{"compound": "Al3BC3(21-30) surface", "space_group": "P63/mmc, hexagonal", "method": "r2SCAN+rVV10", "surface energy [J/m²]": 2.12}
{"compound": "ZrTi3Mn4Fe4(113) surface", "space_group": "P-4m2, tetragonal", "method": "r²SCAN", "surface energy [J/m²]": 2.36}
{"compound": "MgGaSbSe(132) surface", "space_group": "Pmm2, orthorhombic", "method": "r2SCAN+rVV10", "surface energy [J/m²]": 0.63}
{"compound": "Li3TaTe4(110) surface", "space_group": "P-43m, cubic", "method": "r2SCAN+rVV10", "remark": "perhaps lowered by a distortion", "surface energy [J/m²]": 0.30}
{"compound": "YCu2Zn(100) surface", "space_group": "Pnma, orthorhombic", "system": "6.8 Å film", "method": "MACE-MPA-0 (machine-learned potential)", "surface energy [J/m²]": 1.25}
{"compound": "Ga(NO2)(NO3)4(111) surface", "space_group": "C2, monoclinic", "method": "r2SCAN+rVV10", "remark": "may be polar", "surface energy [J/m²]": 0.27}
{"compound": "VCr3B8(10-2) surface", "space_group": "Pm, monoclinic", "system": "no spin", "method": "GGA-PBEsol", "surface energy [J/m²]": 3.38}
{"compound": "AlB2-type BaGa2(10-12) surface", "method": "r²SCAN", "surface energy [J/m²]": 0.80}
{"compound": "La6RhCo", "space_group": "R-3", "system": "(11-20) surface, 10.1 Å film", "method": "GGA-PBEsol", "surface energy [J/m²]": 0.86}
{"compound": "CaB2C2(100) surface", "space_group": "I4/mcm, tetragonal", "system": "8.0 Å film", "method": "LDA", "remark": "doubtful: it includes the strain energy of another functional's geometry", "surface energy [J/m²]": 2.69}
{"compound": "MgB10H8(22-1) surface", "space_group": "C2/c, monoclinic", "method": "r²SCAN", "remark": "may be polar", "surface energy [J/m²]": 0.54}
{"compound": "MgCdZn3Te5(11-20) surface", "space_group": "R3m, rhombohedral", "system": "6.6 Å film", "method": "r²SCAN", "surface energy [J/m²]": 0.32}
{"compound": "K5Tl3O(310) surface", "space_group": "Immm, orthorhombic", "method": "r2SCAN+rVV10", "surface energy [J/m²]": 0.34}
{"compound": "BeSb2O6(100) surface", "space_group": "P42/mnm, tetragonal", "method": "r²SCAN", "surface energy [J/m²]": 1.11}
{"compound": "YThCrCoSi4(013) surface", "space_group": "Pmmn, orthorhombic", "method": "r²SCAN", "surface energy [J/m²]": 1.63}
{"compound": "HfZrO(011) surface", "space_group": "P21/c, monoclinic", "method": "r²SCAN", "surface energy [J/m²]": 1.80}
{"compound": "C11b Ti2Pd(101) surface", "system": "11.8 Å film", "method": "r2SCAN+SOC", "remark": "doubtful: it includes the strain energy of another functional's geometry", "surface energy [J/m²]": 2.21}
{"compound": "CaYRh4Sn2(11-20) surface", "space_group": "P-6m2, hexagonal", "system": "4.4 Å film", "method": "PET-OMat-S (machine-learned potential)", "surface energy [J/m²]": 1.12}
{"compound": "Zr4TiZn(010) surface", "space_group": "Cmmm, orthorhombic", "system": "12.9 Å film", "method": "MACE-MPA-0 (machine-learned potential)", "surface energy [J/m²]": 1.59}
{"compound": "BaSiSb2(101) surface", "space_group": "I-42d, tetragonal", "method": "r2SCAN+rVV10", "surface energy [J/m²]": 0.64}
{"compound": "Ag8Zn3Sc4VF28", "space_group": "P-1", "system": "(011) surface", "method": "r²SCAN", "surface energy [J/m²]": 0.44}
{"compound": "W2MoCoB3(130) surface", "space_group": "Cmcm, orthorhombic", "system": "outermost layer 2 B, subsurface W2B", "method": "r²SCAN", "surface energy [J/m²]": 3.15}
{"compound": "MgSc2Se", "space_group": "R-3m", "system": "(11-20) surface, 3.6 Å film", "method": "GGA-PBEsol", "surface energy [J/m²]": 1.05}
{"compound": "ZrPdGe(010) surface", "space_group": "P21/m, monoclinic", "system": "7.9 Å film", "method": "r²SCAN", "surface energy [J/m²]": 2.07}